Computed values

Task: estimate the HSE06 hybrid DFT result for triclinic Al1 F1 Ge3 H1 K1 Mg6 O14 in P1.
Answer: calculated band gap 4.31 eV